Simulation summary

phonons alone in PBEsol, at 300 K gives CaRu2As2 (I4/mmm) an electronic mean free path ℓ at T = 300 K of 10.1 nm.